Computed values

Formula & Space group & Method & Result \\
\hline
Ba3SrTaNbO9 & P3m1 & DFT (LDA) & volume of the unit cell 223.2 Å³; number of formula units Z 1 \\
hexagonal ZrCuPb & P6$_3$/mmc, No. 194 & PET-OMat-S (machine-learned potential) & unit-cell volume 118.9 Å³; number of formula units Z 2 \\
Sr2UNiO6 & Fm-3m & SevenNet-l3i5 (machine-learned potential) & unit cell volume 556.1 Å³; number of formula units Z 4; volume per atom 13.90 Å³ \\
monoclinic Ta$_3$NbW$_8$ & Cm, No. 8 & DFT-PBEsol & unit cell volume (24 atoms) 389.4 Å³; volume per atom 16.23 Å³ \\
tetragonal Hf$_3$Si$_2$ & P4/mbm, No. 127 & DFT-PBEsol & volume of the conventional unit cell 176.6 Å³; number of formula units Z 2; volume per atom 17.66 Å³ \\
alpha-WSi$_2$ & - & DFT-PBEsol & unit-cell volume (Z = 2) 80.27 Å³ \\
hexagonal La$_3$Ru$_2$NiSn$_3$ & P$\bar{6}$2m, No. 189 & DFT (r2SCAN) & volume of the conventional unit cell 202.1 Å³; number of atoms in the cell 9; volume per atom 22.45 Å³ \\
MgTiO3 & C2/c & DFT-PBEsol & cell volume V 457.1 Å³; number of formula units Z 8; volume per atom 11.43 Å³ \\